Simulation summary

Formula  Space group  Functional  Result
Al4O2(BO4)(BO3)  #36  r²SCAN+rVV10  unit cell volume (Z = 4) 599.4 Å³
LiZn2F5  #15  DFT (r2SCAN)  unit cell volume 351.0 Å³; number of atoms in the cell 32
V2MoAl  #71  DFT (r2SCAN)  cell volume (Z = 2) 113.2 Å³
Sc2C  P-3m1  PET-OMAD-S (machine-learned potential)  unit-cell volume 52.65 Å³; number of atoms in the cell 3